Simulation summary

monoclinic Zn4Be12PoSe15 (Cm)
functional: r²SCANh
calculated band gap: 2.80 eV

triclinic K3CuF6 (P-1)
functional: HSE06
calculated band gap: 4.38 eV

Zr4NSe5 (C2/m)
functional: r2SCAN
reflectance (450 nm): 37 %
reflectance (550 nm): 47 %
reflectance (633 nm): 45 %
reflectance (650 nm): 44 %

monoclinic ordered CdS0.2Se0.2Te0.6 (Cm), +3% (001) biaxial strain
functional: HSE06
lattice constant a: 24.08 Å
lattice constant b: 4.618 Å
lattice constant c: 6.050 Å
density: 5.410 g/cm³
mean distance to the nearest neighbour: 2.708 Å
shortest distance from Cd to its first shell of neighbours: 2.579 Å

rhombohedral ZnCN2 (R-3m)
functional: r²SCAN, of the electrons alone, at long wavelengths
birefringence: 0.762
refractive index: 2.119

hexagonal Hg3AsSe4Br (P63mc)
functional: r²SCAN+rVV10 and r²SCAN
largest shear thickness coupling k2: 0.4 %
largest clamped film e31f: 0.06 C/m²
largest harvesting figure: 0.03 GPa

Ge2N2O (Cmc21), +1.6% biaxial strain in the (001) plane
functional: PBEsol
lowest optical phonon at the zone centre (negative if imaginary): 137.8 cm⁻¹
mean electronic relative permittivity: 4.166
long-wavelength refractive index (mean over directions): 2.041
experiment: Ge2N2O (phase not stated): refractive index 1.8 (film, GeO2 layer nitrided by long ammonia anneal)

orthorhombic CsAlSn4Ge (Fdd2)
functional: r2SCAN
magnetic moment: 0.00 μB/atom

rhombohedral Pd3NiSn2Sb6 (R-3)
functional: BEEF-vdW
density of states within about 0.4 eV of the Fermi level: 0.465 states/eV per atom

Fr2LiBiI6 (Fm-3m)
functional: r²SCAN+rVV10
electrons per atom (filled shells, Bi 6s): 2.0
band centre from the valence band top (filled shells, Bi 6s): -10.12 eV
electrons per atom (filled shells, Bi 6p): 2.3
electrons per atom (filled shells, I 5p): 5.5
band centre from the valence band top (filled shells, I 5p): -1.17 eV

monoclinic Hf2CuGe (001) (P21/m), 14.0 Å thick
functional: HSEsol
density of states within about 0.2 eV of the Fermi level: 0.548 states/eV per atom

KRu2O6 (P-31m)
functional: r2SCAN
nearest neighbours (Ru–O): 1.92 Å
nearest neighbours (K–O): 2.75 Å

orthorhombic Y2GeNbN5 (Cmc21)
functional: HSE06+SOC
undoped Seebeck coefficient with scattering by density of states (600 K): -612 μV/K
undoped Seebeck coefficient with scattering by density of states (900 K): -479 μV/K

orthorhombic ZrPtGe(100)/cubic RbI(110) interface
functional: r²SCAN+rVV10
shortest distance across: 2.86 Å

rock salt InN
functional: HSE06+SOC
undoped carriers of each sign (600 K): 6.5e+15 per cm³
undoped carriers of each sign (900 K): 2.5e+17 per cm³

tetragonal Hf4IrCu (P4/mmm)
functional: r2SCAN
shear modulus: 62.3 GPa
Young's modulus: 164 GPa
Poisson ratio: 0.31
density: 14.3 g/cm³
hydrostatic bulk modulus: 146 GPa
universal anisotropy index: 0.30